DFT results

## Pd₅Zn in R32, No. 155
r2SCAN results
distance to the convex hull: 36 meV/atom
cohesive energy Ec: 3.87 eV per atom
D(EF): 1.35 per eV per atom
bare linear specific-heat coefficient γb: 19.14 mJ/(mol K²)
crystallographic density Dx: 11.24 g/cc

## Mn₃Fe₁₃ in Amm2, No. 38
r2SCAN results
distance to the convex hull: 76 meV/atom
cohesive energy Ec: 4.32 eV per atom
D(EF): 0.73 per eV per atom
bare linear specific-heat coefficient γb: 27.4 mJ/(mol K²)
crystallographic density Dx: 7.65 g/cc

## Ni₁₄GaGe in P4/mmm, No. 123
r2SCAN results
distance to the convex hull: 29 meV/atom
cohesive energy Ec: 4.59 eV per atom
D(EF): 1.13 per eV per atom
bare linear specific-heat coefficient γb: 42.7 mJ/(mol K²)
crystallographic density Dx: 9.24 g/cc

## Mn₃Fe₃Si₂ in R3m, No. 160
r2SCAN results
distance to the convex hull: 73 meV/atom
cohesive energy Ec: 4.32 eV per atom
D(EF): 0.50 per eV per atom
bare linear specific-heat coefficient γb: 9.36 mJ/(mol K²)
crystallographic density Dx: 6.77 g/cc

## BaNi₂Rh in Pmmn, No. 59
r2SCAN results
distance to the convex hull: 58 meV/atom
cohesive energy Ec: 4.25 eV per atom
D(EF): 0.65 per eV per atom
bare linear specific-heat coefficient γb: 6.08 mJ/(mol K²)
crystallographic density Dx: 7.17 g/cc

## YMgRh in P6̄2m, No. 189
r2SCAN results
distance to the convex hull: 8 meV/atom
cohesive energy Ec: 4.41 eV per atom
D(EF): 0.52 per eV per atom
bare linear specific-heat coefficient γb: 3.66 mJ/(mol K²)
crystallographic density Dx: 5.82 g/cc

## LaNi₂GaP in P4/nmm, No. 129
r2SCAN results
distance to the convex hull: 41 meV/atom
cohesive energy Ec: 4.78 eV per atom
D(EF): 0.57 per eV per atom
bare linear specific-heat coefficient γb: 6.70 mJ/(mol K²)
crystallographic density Dx: 7.35 g/cc

## Ta₄NiAs in I422, No. 97
r2SCAN results
distance to the convex hull: 0.0 meV/atom
cohesive energy Ec: 6.99 eV per atom
D(EF): 0.51 per eV per atom
bare linear specific-heat coefficient γb: 7.26 mJ/(mol K²)
crystallographic density Dx: 14.83 g/cc
ΔEf with SOC: -0.442 eV per atom

## Co₂Ni₄Pt₃ in C2/m, No. 12
r2SCAN results
distance to the convex hull: 10 meV/atom
cohesive energy Ec: 5.12 eV per atom
D(EF): 0.80 per eV per atom
bare linear specific-heat coefficient γb: 16.92 mJ/(mol K²)
crystallographic density Dx: 14 g/cc
ΔEf with SOC: -0.101 eV per atom

## SrMgAg₄Sn₂ in R3̄m, No. 166
r2SCAN results
distance to the convex hull: 92 meV/atom
cohesive energy Ec: 2.89 eV per atom
D(EF): 0.25 per eV per atom
bare linear specific-heat coefficient γb: 4.80 mJ/(mol K²)
crystallographic density Dx: 7.22 g/cc
ΔEf with SOC: -0.206 eV per atom

## Sr4PdBi2Sb2 in C2/m
r2SCAN+rVV10 results
distance to the convex hull: 91 meV/atom
cohesive energy Ec: 3.50 eV per atom
D(EF): 0.05 per eV per atom
bare linear specific-heat coefficient γb: 1.08 mJ/(mol K²)
crystallographic density Dx: 6.30 g/cc
ΔEf with SOC: -0.954 eV per atom

## VCoNiZn in F4̄3m, No. 216
r2SCAN results
distance to the convex hull: 25 meV/atom
cohesive energy Ec: 4.06 eV per atom
D(EF): 0.26 per eV per atom
bare linear specific-heat coefficient γb: 2.48 mJ/(mol K²)
crystallographic density Dx: 8.30 g/cc

## Y2Ir3ZnGe4 in P-4m2
r2SCAN results
distance to the convex hull: 75 meV/atom
cohesive energy Ec: 5.37 eV per atom
D(EF): 0.46 per eV per atom
bare linear specific-heat coefficient γb: 11.0 mJ/(mol K²)
crystallographic density Dx: 10.29 g/cc
ΔEf with SOC: -0.705 eV per atom

## BaMg13 in Fm-3c
r2SCAN results
distance to the convex hull: 0.0 meV/atom
cohesive energy Ec: 1.78 eV per atom
D(EF): 0.29 per eV per atom
bare linear specific-heat coefficient γb: 9.5 mJ/(mol K²)
crystallographic density Dx: 2.06 g/cc

## Fe2CoCuN in P4/mmm
r2SCAN results
distance to the convex hull: 158 meV/atom
cohesive energy Ec: 4.54 eV per atom
D(EF): 0.79 per eV per atom
bare linear specific-heat coefficient γb: 9.25 mJ/(mol K²)
crystallographic density Dx: 7.70 g/cc

## Mg₂Pt₃Zn in Cmmm, No. 65
r2SCAN results
distance to the convex hull: 2 meV/atom
cohesive energy Ec: 4.48 eV per atom
D(EF): 0.21 per eV per atom
bare linear specific-heat coefficient γb: 2.94 mJ/(mol K²)
crystallographic density Dx: 12.92 g/cc
ΔEf with SOC: -0.786 eV per atom

## CaMg5 in F-43m
r2SCAN results
distance to the convex hull: 43 meV/atom
cohesive energy Ec: 1.80 eV per atom
D(EF): 0.41 per eV per atom
bare linear specific-heat coefficient γb: 5.82 mJ/(mol K²)
crystallographic density Dx: 1.74 g/cc

## LaScPd₅Si₂ in P4/mmm, No. 123
r2SCAN results
distance to the convex hull: 96 meV/atom
cohesive energy Ec: 5.04 eV per atom
D(EF): 0.34 per eV per atom
bare linear specific-heat coefficient γb: 7.20 mJ/(mol K²)
crystallographic density Dx: 8.25 g/cc

## HfGeS in I4/mmm, No. 139
r2SCAN results
distance to the convex hull: 80 meV/atom
cohesive energy Ec: 5.50 eV per atom
D(EF): 0.25 per eV per atom
bare linear specific-heat coefficient γb: 1.77 mJ/(mol K²)
crystallographic density Dx: 9.00 g/cc
ΔEf with SOC: -1.100 eV per atom
experiment: HfGeS (tetragonal, P4/nmm): density = 9.09 g/cm³ (X-ray density)

## ZrNbW in Imma, No. 74
r2SCAN results
distance to the convex hull: 37 meV/atom
cohesive energy Ec: 6.73 eV per atom
D(EF): 1.01 per eV per atom
bare linear specific-heat coefficient γb: 7.14 mJ/(mol K²)
crystallographic density Dx: 10.56 g/cc
ΔEf with SOC: -0.022 eV per atom

## Ta₇Nb₅ in Immm, No. 71
r2SCAN results
distance to the convex hull: 10 meV/atom
cohesive energy Ec: 7.32 eV per atom
D(EF): 1.30 per eV per atom
bare linear specific-heat coefficient γb: 36.8 mJ/(mol K²)
crystallographic density Dx: 13.27 g/cc
ΔEf with SOC: -0.002 eV per atom

## NaPbN in P1̄, No. 2
r2SCAN results
distance to the convex hull: 102 meV/atom
cohesive energy Ec: 2.98 eV per atom
D(EF): 0.46 per eV per atom
bare linear specific-heat coefficient γb: 3.24 mJ/(mol K²)
crystallographic density Dx: 6.07 g/cc
ΔEf with SOC: -0.092 eV per atom

## Mn₃Pd₄Zn in I4/mmm, No. 139
r2SCAN results
distance to the convex hull: 5 meV/atom
cohesive energy Ec: 4.00 eV per atom
D(EF): 0.14 per eV per atom
bare linear specific-heat coefficient γb: 2.56 mJ/(mol K²)
crystallographic density Dx: 9.36 g/cc

## VCuZn₆ in P4/mmm, No. 123
r2SCAN results
distance to the convex hull: 59 meV/atom
cohesive energy Ec: 2.21 eV per atom
D(EF): 0.41 per eV per atom
bare linear specific-heat coefficient γb: 7.68 mJ/(mol K²)
crystallographic density Dx: 7.68 g/cc

## La₄NiCl₅ in Immm, No. 71
r2SCAN+rVV10 results
distance to the convex hull: 17 meV/atom
cohesive energy Ec: 4.84 eV per atom
D(EF): 0.34 per eV per atom
bare linear specific-heat coefficient γb: 7.9 mJ/(mol K²)
crystallographic density Dx: 4.82 g/cc

## LaEu₂SnN in P4/mmm, No. 123
r2SCAN+rVV10 results
distance to the convex hull: 0.0 meV/atom
cohesive energy Ec: 4.62 eV per atom
D(EF): 0.62 per eV per atom
bare linear specific-heat coefficient γb: 7.35 mJ/(mol K²)
crystallographic density Dx: 7.46 g/cc
ΔEf with SOC: -1.174 eV per atom

## Th₇Te₁₂ in P6̄, No. 174
r2SCAN+rVV10 results
distance to the convex hull: 0.0 meV/atom
cohesive energy Ec: 5.38 eV per atom
D(EF): 0.28 per eV per atom
bare linear specific-heat coefficient γb: 12.3 mJ/(mol K²)
crystallographic density Dx: 8.86 g/cc
ΔEf with SOC: -1.452 eV per atom

## Y₂Pt₄GeSi₃ in P4̄m2, No. 115
r2SCAN results
distance to the convex hull: 8 meV/atom
cohesive energy Ec: 5.99 eV per atom
D(EF): 0.43 per eV per atom
bare linear specific-heat coefficient γb: 10.2 mJ/(mol K²)
crystallographic density Dx: 10.6 g/cc
ΔEf with SOC: -1.092 eV per atom

## YPdGa in Pnma, No. 62
r2SCAN results
distance to the convex hull: 0.0 meV/atom
cohesive energy Ec: 4.63 eV per atom
D(EF): 0.56 per eV per atom
bare linear specific-heat coefficient γb: 3.93 mJ/(mol K²)
crystallographic density Dx: 7.49 g/cc

## Sr2PtIn in Amm2
r2SCAN results
distance to the convex hull: 77 meV/atom
cohesive energy Ec: 3.60 eV per atom
D(EF): 0.63 per eV per atom
bare linear specific-heat coefficient γb: 5.96 mJ/(mol K²)
crystallographic density Dx: 6.43 g/cc
ΔEf with SOC: -0.661 eV per atom

## La3Ni2Ga in P21/c
r2SCAN results
distance to the convex hull: 45 meV/atom
cohesive energy Ec: 4.36 eV per atom
D(EF): 0.95 per eV per atom
bare linear specific-heat coefficient γb: 13.38 mJ/(mol K²)
crystallographic density Dx: 6.70 g/cc

## Hf4NbAl3 in P4/mmm
r2SCAN results
distance to the convex hull: 88 meV/atom
cohesive energy Ec: 5.64 eV per atom
D(EF): 0.27 per eV per atom
bare linear specific-heat coefficient γb: 5.12 mJ/(mol K²)
crystallographic density Dx: 9.72 g/cc
ΔEf with SOC: -0.314 eV per atom